First-principles data

When TlBiMo2O8 (I222) is calculated with G₀W₀@r2SCAN (with r2SCAN's spin-orbit coupling added), the calculated smallest direct gap from G0W0 with spin-orbit coupling is 3.86 eV and the calculated G₀W₀+SOC gap difference E_g(direct) − E_g(fundamental) is 0.00 eV.